{"compound": "BN4Zr5", "space_group": "I4/m, No. 87", "method": "DFT (r2SCAN)", "unit-cell volume (Z = 2) [Å³]": 251.0}
{"compound": "Rb2LaScS4", "space_group": "P-3m1", "method": "PET-MAD-S 1.6 (machine-learned potential)", "unit cell volume [Å³]": 220.0, "number of formula units Z": 1}
{"compound": "As4Ga5P", "space_group": "I-4m2, No. 119", "method": "TM", "cell volume V [Å³]": 439.2, "number of atoms in the cell": 20, "volume per atom [Å³]": 21.96}
{"compound": "AgAsCl6Rb", "space_group": "C2, No. 5", "method": "hybrid DFT (HSE06)", "unit cell volume [Å³]": 583.6, "number of formula units Z": 2, "volume per atom [Å³]": 32.42}